Calculated properties

- LiBiSe2 (space group P-3m1): r2SCAN+rVV10 shear modulus G 23 GPa, Young modulus 58 GPa
- FeCo₄Ni₇ (space group #123): r2SCAN meta-GGA shear modulus G 96 GPa, Young modulus 252 GPa
- AgCu₂NbSe₄ (space group #111): r2SCAN+rVV10 shear modulus G 19.0 GPa, Young modulus 48.2 GPa, ν 0.27, theoretical density 5.55 g/cm³, inverse volume compressibility 35.0 GPa, elastic anisotropy (universal index) 1.0
- Hf₃Pt₁₂In (space group #123): r2SCAN meta-GGA shear modulus G 98.4 GPa, Young modulus 260 GPa, ν 0.32, theoretical density 19.3 g/cm³, inverse volume compressibility 239 GPa, elastic anisotropy (universal index) 0.38
- Hf₂TiN₂ (space group #12): r2SCAN meta-GGA shear modulus G 133 GPa, Young modulus 331 GPa
- Mn4Ni3Cu8Au (space group P4mm): r2SCAN meta-GGA shear modulus G 67 GPa, Young modulus 175 GPa
- Ba₃AgUS₆ (space group #167): r2SCAN+rVV10 shear modulus G 17.4 GPa, Young modulus 46.7 GPa, ν 0.34, theoretical density 5.28 g/cm³, inverse volume compressibility 49.5 GPa, elastic anisotropy (universal index) 1.5
- Li₃Au₂In₃ (space group #160): r2SCAN+rVV10 shear modulus G 25 GPa, Young modulus 66 GPa
- orthorhombic CsCaI₃ (space group #62): r2SCAN+rVV10 shear modulus G 7.8 GPa, Young modulus 20.3 GPa, ν 0.31, theoretical density 4.13 g/cm³, inverse volume compressibility 17.7 GPa, elastic anisotropy (universal index) 0.73 [experimental value: density 4.1 g/cm³ (single crystal)]
- Mg5VRh6 (space group Cmmm): r2SCAN meta-GGA shear modulus G 71.9 GPa, Young modulus 184 GPa, ν 0.28, theoretical density 7.56 g/cm³, inverse volume compressibility 141 GPa, elastic anisotropy (universal index) 0.06
- Bi₂₅GaO₃₉ (space group #1): r2SCAN meta-GGA shear modulus G 31.0 GPa, Young modulus 76.7 GPa, ν 0.24, theoretical density 9.16 g/cm³, inverse volume compressibility 48.3 GPa, elastic anisotropy (universal index) 0.60
- Ca2Pt6SnB (space group R-3m): r2SCAN meta-GGA shear modulus G 51.5 GPa, Young modulus 137 GPa, ν 0.33, theoretical density 12.3 g/cm³, inverse volume compressibility 134 GPa, elastic anisotropy (universal index) 0.50
- Cu4In (space group I4/m): r2SCAN meta-GGA shear modulus G 24.5 GPa, Young modulus 69.3 GPa, ν 0.41, theoretical density 9.17 g/cm³, inverse volume compressibility 132 GPa, elastic anisotropy (universal index) 22
- Na₂MgSc₄Si₈O₂₄ (space group #12): r2SCAN meta-GGA shear modulus G 53 GPa, Young modulus 131 GPa
- Rh₃In₅AlTe (space group #42): DFT (PBEsol) shear modulus G 47 GPa, Young modulus 122 GPa
- K₄CuTeO₆ (space group #2): r2SCAN+U shear modulus G 29 GPa, Young modulus 73 GPa
- CdSiN₂ (space group #122): r2SCAN meta-GGA shear modulus G 96.2 GPa, Young modulus 247 GPa, ν 0.29, theoretical density 5.95 g/cm³, inverse volume compressibility 192 GPa, elastic anisotropy (universal index) 1.0
- CsBa₂SnS₄Cl (space group #14): r2SCAN+rVV10 shear modulus G 14.6 GPa, Young modulus 38.2 GPa, ν 0.31, theoretical density 4.15 g/cm³, inverse volume compressibility 32.8 GPa, elastic anisotropy (universal index) 0.32 [experimental value: CsBa2SnS4Cl (α, monoclinic): density 4.182 g/cm³ (X-ray density)]
- ScMgHfAg (space group #99): r2SCAN meta-GGA shear modulus G 37.9 GPa, Young modulus 97.2 GPa, ν 0.28, theoretical density 7.08 g/cm³, inverse volume compressibility 74.1 GPa, elastic anisotropy (universal index) 0.79
- Sr₂Pd₃ZnAl₄ (space group #115): r2SCAN meta-GGA shear modulus G 20.6 GPa, Young modulus 56.8 GPa, ν 0.38, theoretical density 5.48 g/cm³, inverse volume compressibility 79.6 GPa, elastic anisotropy (universal index) 0.56
- Sn₂TaNbS₄ (space group #187): r2SCAN meta-GGA shear modulus G 33.1 GPa, Young modulus 87.0 GPa, ν 0.31, theoretical density 6.30 g/cm³, inverse volume compressibility 78.0 GPa, elastic anisotropy (universal index) 4.5
- Na5Ca2Al(PO4)4 (space group Cc): r2SCAN meta-GGA shear modulus G 32.5 GPa, Young modulus 82.3 GPa, ν 0.27, theoretical density 2.85 g/cm³, inverse volume compressibility 57.8 GPa, elastic anisotropy (universal index) 0.42
- GdZnSn2 (space group P4/nmm): r2SCAN meta-GGA shear modulus G 38.0 GPa, Young modulus 95.3 GPa, ν 0.25, theoretical density 8.10 g/cm³, inverse volume compressibility 64.0 GPa, elastic anisotropy (universal index) 0.36
- Tb5ZnS4 (space group I4/m): r2SCAN meta-GGA shear modulus G 53 GPa, Young modulus 133 GPa